DFT results

## Zn5In2S8 (space group I-4m2)
HSE06 results
κL along the highest-κL direction (BTE, HSE06, 300 K): 10.51 W/m-K

## KCuTiSe3 (space group P21/m)
HSE06 results
κL along the highest-κL direction (BTE, HSE06, 300 K): 2.66 W/m-K
increase in lattice thermal conductivity on isotopic purification at 300 K (HSE06): 0.51 %

## Ba4ZrN4 (space group P-1, #2), temperature: 300
HSE06 results
κL along the highest-κL direction (BTE, HSE06, 300 K): 1.28 W/m-K
isotopically pure mean κL at 300 K (HSE06, BTE): 1.07 W/m-K
relative contribution of four-phonon processes to the scattering of heat-carrying modes at 300 K, from the Boltzmann transport equation with HSE06: 21.5 %
HSE06 BTE mean free path Λ50 at 50% thermal conductivity accumulation at 300 K: 8.3 nm
aa component of the lattice thermal conductivity tensor at 300 K (phonon Boltzmann equation, DFT-HSE06): 1.13 W/m-K
b-axis lattice thermal conductivity at 300 K (HSE06, phonon BTE): 0.95 W/m-K

## MgCdSe2 (space group Pna21), temperature: 300
HSE06 results
κL along the highest-κL direction (BTE, HSE06, 300 K): 5.74 W/m-K
isotopically pure mean κL at 300 K (HSE06, BTE): 5.39 W/m-K
relative contribution of four-phonon processes to the scattering of heat-carrying modes at 300 K, from the Boltzmann transport equation with HSE06: 15.9 %
HSE06 BTE mean free path Λ50 at 50% thermal conductivity accumulation at 300 K: 142.3 nm
aa component of the lattice thermal conductivity tensor at 300 K (phonon Boltzmann equation, DFT-HSE06): 4.97 W/m-K
b-axis lattice thermal conductivity at 300 K (HSE06, phonon BTE): 5.06 W/m-K